Computed values

Compound  Space group  Case  Theory  Remark  Result
SrY2O4  Cmcm  O vacancy, site 4c at 0 0.45 0.25  r2SCAN with HSE06 band edges  further charges may be stable  ZPL for capture of a valence-band hole (initial charge state +1) 2.93 eV; reorganization energy for hole capture by the q = +1 defect 0.80 eV; avg. phonon energy (h⁺ capture at q = +1) 47 meV; Huang–Rhys factor (lower bound) for hole capture in the +1 charge state 17.0; classical NMP hole-capture barrier (initial charge state +1) 1.43 eV; peak emission energy E_em for hole capture at charge +1 (if radiative) 2.14 eV
ULi4O5  I4/m, no. 87  chlorine replacing oxygen, site 8h at 0.09 0.71 0  r2SCAN with HSE06 band edges  -  ZPL for capture of a valence-band hole (initial charge state 0) 2.60 eV; reorganization energy for hole capture by the q = 0 defect 0.78 eV; avg. phonon energy (h⁺ capture at q = 0) 86 meV; Huang–Rhys factor (lower bound) for hole capture in the 0 charge state 9.2; classical NMP hole-capture barrier (initial charge state 0) 1.05 eV; peak emission energy E_em for hole capture at charge 0 (if radiative) 1.81 eV